* SrLaH5 (P4/mmm): r2SCAN conventional cell volume 93.80 Å³, number of formula units Z 1, volume per atom 13.40 Å³